Computed values

r2SCAN with HSE06 band edges predicts that crystalline MoTc/a-HfO2 (remark: a learned potential made the glass; doubtful) has a hole barrier of 4.047 eV.
r2SCAN with hybrid band edges predicts that a-Nb2O5 deposited on 4H-SiC (remark: a learned potential made the glass) has a hole barrier of 2.312 eV.
r2SCAN with HSE06 band edges gives crystalline NbC on amorphous Al2O3 with 4.5 O/nm² between them (remark: a learned potential made the glass; doubtful) a hole barrier of 4.147 eV.
r2SCAN with HSE06 band edges gives largely disordered LaTa on amorphous Al2O3 with 2 O/nm² between them (remark: a learned potential made the glass; doubtful) a hole barrier of 5.019 eV.
r2SCAN with HSE06 band edges gives crystalline Zr3HfC4/a-HfSiO4, with 2 interfacial O atoms per nm² (remark: a learned potential made the glass; doubtful) a hole barrier of 4.817 eV.
r2SCAN with HSE06 band edges gives Co3In/a-HfSiO4 (remark: a learned potential made the glass; doubtful) a hole barrier of 4.467 eV.
r2SCAN with HSE06 band edges gives crystalline Al3W/a-ZrO2 (remark: a learned potential made the glass; doubtful) a hole barrier of 4.175 eV.
r2SCAN with hybrid band edges predicts that a-P2Ti2O9 deposited on 4H-SiC (remark: a learned potential made the glass) has a hole barrier of 1.902 eV.
r2SCAN with hybrid band edges predicts that a-Be0.8Al0.2O1.1 deposited on GaN (remark: a learned potential made the glass) has a hole barrier of 1.823 eV.
r2SCAN with HSE06 band edges gives Ti3Al/a-HfO2 (remark: a learned potential made the glass; doubtful) a hole barrier of 4.349 eV.
r2SCAN with HSE06 band edges predicts that AuLu on amorphous Al2O3 (remark: a learned potential made the glass; doubtful) has a hole barrier of 4.95 eV.
r2SCAN+rVV10 with HSE06 band edges predicts that an orthorhombic TiGe2 (010) contact on orthorhombic PbCl2 (001) (remark: this method failed a lab check: a barrier's change between two metals on one substrate) has a hole barrier of 3.53 eV.